First-principles data

* Ru4CrNb5 (P4/mmm): r²SCAN Curie-Weiss temperature θCW 64 K
* RhYGe2 (R-3m): r²SCAN absolute value of eQV_zz/h at the germanium nucleus 25.0 MHz, maximum germanium nuclear quadrupole resonance (NQR) frequency 4.16 MHz
* KHg(CN)2I (Cmcm): r2SCAN+rVV10 dNN(C–N) 1.16 Å, dNN(Hg–C) 2.04 Å, dNN(K–N) 2.92 Å, dNN(Hg–I) 3.35 Å
* RuNb2B2 (P4/mnc): GGA-PBEsol crystal density 8.79 g cm⁻³, energy relative to competing phases 31 meV per atom, D(EF) 0.58 per eV per atom
* PtSi4C4Sn (P3m1), under biaxial strain of +1.5% in the (11-20) plane: TM volume 12.8 A^3/atom
* GaIn2P3 (P3m1), under biaxial strain of -1.5% in the (0001) plane: GW (G₀W₀@PBE) computed lowest direct bandgap 1.196 eV
* Zn2NaCsBr6 (C2/c): r2SCAN+rVV10 avg. Bader charge (Cs) 0.88 e, avg. Bader charge (Na) 0.87 e, avg. Bader charge (Zn) 1.02 e, avg. Bader charge (Br) -0.63 e
* RuLa6Sb2 (P-62m): r2SCAN+rVV10 total spin moment (SOC included) 2.04 μB per formula unit
* Co4Nb3Ge2Si2 (Immm): GGA-PBEsol formation enthalpy -0.61 eV per atom
* Sr2SeS (R3m): r2SCAN+rVV10 volume 29.0 A^3/atom
* FeMoAs (Pnma): r²SCAN (remark: With all its spins parallel, the crystal lies 55 meV per spin above this order in r2SCAN, which is far less than in the model. So its spins don't follow the model, and none of these values can be relied on) Néel temperature TN 364 K, T_MFA 555 K, Curie-Weiss temperature θCW -747 K, width of the magnon spectrum 185 meV, maximum spin-wave velocity 72 km s⁻¹, min. magnon speed 31 km s⁻¹
* C17H15N3O4S (P-1): r2SCAN+rVV10 electron density-of-states effective mass 6.3 m_e, conduction-band effective DOS at 300 K 4e+20 per cm³, energy difference between the first and second conduction bands 0.08 eV, hole eff. mass 4.4 m_e, valence band DOS mass 7.2 m_e, Nv at 300 K 4.9e+20 per cm³
* AlGeSe (R-3m): HSE computed Eg 0.74 eV
* SnBi2CaO6 (R3): r²SCAN ΔE(VB1–VB2) 0.18 eV
* CrCsH2F6 (C2/c): HSE computed minimum direct band gap 5.32 eV
* alpha-Zn3P2 (P42/nmc): GGA-PBE longitudinal acoustic velocity (vL) 4.90 km s⁻¹, shear sound velocity 2.72 km s⁻¹, Debye temperature 338 K [expt.: longitudinal speed of sound 5290 m/s (polycrystal, ultrasonic), transverse speed of sound 2501 m/s (polycrystal, ultrasonic), Debye temperature 284 K (300 K)]
* Ag8As (I4/mmm): MACE-MPA-0 (machine-learned potential) formation enthalpy 0.04 eV per atom
* Ga2BN3 (Imm2), at 5 GPa: revTPSS hole effective mass mh* harmonically averaged over directions 0.468 m_e
* NbZrSi2 (P21/c): r²SCAN volume 16.6 A^3/atom
* RuTlKCl6 (C2), Ru-99 Moessbauer spectrometry: r2SCAN+rVV10 isomer shift (IS) at the Ru site relative to Ru metal -0.41 mm/s, Ru quadrupole interaction eQV_zz 1.45 mm/s, principal EFG component Vzz at the Ru site 18.8 ×10²¹ V/m², EFG asymmetry parameter η at the Ru site 0.83
* graţianite (MnBi2S4), T/K = 300: r²SCAN lattice thermal conductivity κL 1.3 W/m-K, monoisotopic lattice thermal conductivity 1.3 W/m-K, lattice thermal conductivity at a grain size of 100 nm 1.1 W/m-K, phononic thermal diffusivity 0.82 mm²/s, volumetric heat capacity at constant volume 1.63 MJ/(m³ K), heat-capacity-weighted anharmonic linewidth (% of frequency) 6.0
* orthorhombic perovskite PbSrO3: r²SCAN wavenumber of the highest-lying longitudinal polar phonon 594 cm⁻¹
* TiAl2InO6 (P-1): r2SCAN+U formation enthalpy -2.98 eV per atom
* Sc8C4S2TeSe (Imm2): HSE computed Eg 0.00 eV